DFT results

crystal & space group & functional & result & experiment \\
\hline
bismuth diselenide (BiSe$_{2}$) & C2/m, #12 & r2SCAN+rVV10 shifted to the HSE06 gap & refractive index in the long-wavelength limit 3.45; ion-clamped dielectric constant 11.9; refractive index at 589 nm 4.62; static electronic birefringence 0.367; Δn at 589 nm 1.089; direct-transition absorption onset at α = 1 × 10⁴ cm⁻¹ 1.72 eV & - \\
MoO$_{10}$Pu$_{4}$ & R-3m, #166 & r2SCAN shifted to the HSE06 gap & refractive index in the long-wavelength limit 2.58; ion-clamped dielectric constant 6.67; refractive index at 589 nm 2.96; static electronic birefringence 0.159; Δn at 589 nm 0.526; direct-transition absorption onset at α = 1 × 10⁴ cm⁻¹ 1.76 eV & - \\
Pb$_{2}$S$_{4}$Sn & Cmmm, #65 & r2SCAN+rVV10 shifted to the HSE06 gap & refractive index in the long-wavelength limit 2.91; ion-clamped dielectric constant 8.49; refractive index at 589 nm 3.32; static electronic birefringence 0.096; Δn at 589 nm 0.249; direct-transition absorption onset at α = 1 × 10⁴ cm⁻¹ 1.73 eV & - \\
Cd$_{2}$CeK$_{3}$O$_{6}$ & C2/m, #12 & r2SCAN shifted to the HSE06 gap & refractive index in the long-wavelength limit 3.07; ion-clamped dielectric constant 9.42; static electronic birefringence 2.229; Δn at 589 nm 1.457; direct-transition absorption onset at α = 1 × 10⁴ cm⁻¹ 0.71 eV; calculated onset energy in excess of the band gap E$_{g}$ 0.00 eV & - \\
MnO$_{6}$Ti$_{2}$Zn & R3, #146 & r2SCAN+U shifted to the HSE06 gap & refractive index in the long-wavelength limit 2.23; ion-clamped dielectric constant 4.99; refractive index at 589 nm 2.33; static electronic birefringence 0.129; Δn at 589 nm 0.144; reciprocal dispersive power 17 & - \\
ClPo & C2/m, #12 & r2SCAN+rVV10 shifted to the HSE06 gap & refractive index in the long-wavelength limit 3.26; ion-clamped dielectric constant 10.6; refractive index at 589 nm 4.27; static electronic birefringence 0.412; Δn at 589 nm 1.036; direct-transition absorption onset at α = 1 × 10⁴ cm⁻¹ 1.75 eV & - \\
Br$_{8}$CrCsZn$_{2}$ & R-3, #148 & r2SCAN+U+rVV10 shifted to the HSE06 gap & refractive index in the long-wavelength limit 2.00; ion-clamped dielectric constant 4.00; refractive index at 589 nm 2.12; static electronic birefringence 0.003; Δn at 589 nm 0.032; direct-transition absorption onset at α = 1 × 10⁴ cm⁻¹ 2.43 eV & - \\
forsterite (dimagnesium silicate) & - & r2SCAN shifted to the HSE06 gap & refractive index in the long-wavelength limit 1.63; ion-clamped dielectric constant 2.64; refractive index at 589 nm 1.64; static electronic birefringence 0.022; Δn at 589 nm 0.023; reciprocal dispersive power 78 & refractive index = 1.63 (forsterite, at 589 nm, single value), size of the birefringence = 0.035 (forsterite, at 589 nm, gamma minus alpha) \\